Computed values

columbite-type MgV2O6, neutral vacant magnesium site (Va_Mg), in the magnesium-rich limit / r²SCAN / E_f: 9.36 eV
rubidium uranium fluoride RbUF5 [P2_1/c] / r²SCAN+U / ΔH_f: -3.81 eV/atom
Mg3Rh4Sn4 intermetallic [Immm] / r²SCAN / density of states at the Fermi level with spin-orbit coupling: 0.51 per eV per atom
KMg2Cd2As3 [R-3m] / r²SCAN+rVV10 / calculated smallest direct gap: 0.62 eV
FeGa intermetallic [P4/mmm], (110)-oriented surface / r²SCAN / work function Φ: 4.55 eV
copper chromium protactinium oxide CuCr2PaO8 [I-4m2] / r²SCAN+U / calculated E_g: 0.87 eV
La6Bi3PTe2 [C2/m] / r²SCAN / volume per atom: 34.4 Å3/atom
yttrium copper tin silicide Y3Cu4Sn2Si2 [Immm] / r²SCAN / L*: 75 / CIELAB a* (+ red, − green): 2 / b*: 0.00 / CIE 1976 a,b chroma: 2
hafnium iodide HfI4 [C2/c] / r²SCAN+rVV10 / calculated smallest direct gap: 2.31 eV / calculated fundamental gap including spin–orbit effects: 2.03 eV
scandium aluminum chloride ScAlCl6 [C2] / r²SCAN+rVV10 / ⟨q_Bader⟩(Sc): 2.01 e / ⟨q_Bader⟩(Al): 2.47 e / ⟨q_Bader⟩(Cl): -0.75 e
MgIn4Sn4 intermetallic [I4/mmm] / r²SCAN / width of the energy range where the principal components of Re ε differ in sign: 0.00 eV / mean ε2 over 800–2500 nm (interband only, no Drude term): 95
YNiAuZn [R3m] / r²SCAN+SOC / volume per atom: 18.3 Å3/atom
Zn5TeSe4 [R3m], for T = 300 K / r²SCAN / frequency below which phonons contribute 50% of κ_L: 42 cm^-1 / frequency below which phonons contribute 90% of κ_L: 93 cm^-1
bismuth titanium oxide Bi4Ti3O12 [Pc], for T = 300 K / r²SCAN / 3rd-order/2nd-order force ratio in percent for thermal displacements with classical statistics: 14 / 4ph percentage of the scattering rate of heat-carrying modes: 20 / off-diagonal contribution to lattice thermal conductivity in percent: 64
RbMnRuAs2 [I-4m2] / r²SCAN / principal EFG component V_zz at the Rb site: -4.07 ×10²¹ V/m² / electric field gradient asymmetry η at the rubidium nucleus: 0.00 / absolute value of the nuclear quadrupole coupling constant of rubidium: 13.2 MHz / highest nuclear quadrupole resonance frequency of rubidium: 6.58 MHz / principal EFG component V_zz at the Mn site: 4.47 ×10²¹ V/m² / electric field gradient asymmetry η at the manganese nucleus: 0.00
hafnium zirconium oxide HfZrO4 [Pc], hafnium-site tungsten (WHf), long-range-ordered alloy / HSE06 / total magnetic moment in charge state +2: 0 μ_B / total magnetic moment in charge state +1: 1 μ_B / total magnetic moment in charge state 0: 2 μ_B / total magnetic moment in charge state -1: 3 μ_B
gadolinium aluminum oxide Gd12Al12O35 [Pm], neutral vacant gadolinium site (VGd) / r²SCAN / vacancy-induced change in total magnetic moment: 6 μ_B
Y4Ni2InSn4 intermetallic [C2/m] / r²SCAN / 450 nm reflectance: 48 % / 550 nm reflectance: 50 % / 633 nm reflectance: 51 % / 650 nm reflectance: 51 %
calcium aluminum sulfide Ca2Al2S5 [P-3m1] / PET-MAD-S 1.6+D3(BJ) (machine-learned potential) / bulk elastic modulus: 45 GPa
scandium arsenide Sc2As [P-62m] / PBEsol (remark: doubtful) / ρ(300 K): 136.1 micro-ohm cm
orthorhombic Cs2SO4 / r²SCAN+D3 (remark: without LO-TO splitting) / highest Γ-point phonon frequency: 1136 cm^-1
thorium aluminum hydride Th8Al4H11 [P-42m] / r²SCAN / ΔH_f: -0.49 eV/atom
MgGa2GeO6 [C2/c] / r²SCAN shifted to the HSE06 gap / static refractive index n(0): 1.77 / clamped-ion dielectric permittivity ε(∞): 3.12 / real refractive index (589 nm): 1.79 / long-wavelength refractive-index anisotropy: 0.044 / birefringence at 589 nm: 0.045 / constringence: 41
lead telluride PbTe3 [I4/mmm] / r²SCAN+rVV10 / real part of the dielectric constant at a wavelength of 633 nm: -0.66 / imaginary part of the dielectric constant at a wavelength of 633 nm: 27
cotunnite HfO2, +2.4% isotropic strain within the (001) plane / r²SCAN / wavenumber of the lowest-lying optical phonon at the Brillouin zone centre (negative if imaginary): 81.38 cm^-1 / average electronic part of the relative permittivity: 5.337 / zero-frequency electronic refractive index (directional average): 2.310 [experiment: unstrained HfO2 (phase not stated): electronic permittivity = 4 (refractive index squared), refractive index = 2.08 (at 600 nm, 298 K)]
calcium lead selenide CaPb3Se4 [Cmmm] / HSE06 / wavenumber of the lowest-lying optical phonon at the Brillouin zone centre (negative if imaginary): 37.85 cm^-1
Ta4ON [I-4m2] / HSE06 / calculated E_g: 0.00 eV
P6_3/mmc PtSb(10-10)/R-3m antimony(0001) stack / r²SCAN+rVV10 / work per unit area to separate the interface into two free surfaces: 0.49 J/m2 / shortest interatomic distance across the interface: 2.82 Å / work function of PtSb minus that of Sb: 0.39 eV
Hg3O2Cl2 [P2_1/c] / HSE06 with spin–orbit coupling / intrinsic S at T = 900 K (DOS scattering model): -698 μV/K
Cu2SnSe2Br2 [R-3m] / r²SCAN / magnetization M: 0.00 μB per atom
Y8Ge5Bi [I-4] / r²SCAN / principal EFG component V_zz at the Bi site: 19.4 ×10²¹ V/m² / electric field gradient asymmetry η at the bismuth nucleus: 0.00 / absolute value of the nuclear quadrupole coupling constant of bismuth: 198 MHz / highest nuclear quadrupole resonance frequency of bismuth: 33.0 MHz
Cu3(TeO3)Cl3 [P-1] / r²SCAN shifted to the HSE06 gap / principal refractive index at 589 nm (axis inclined 24° to c): 3.20 / 589 nm refractive index along an indicatrix axis inclined at 29° to a: 2.11 / n(589 nm) at 19° from the b axis: 2.63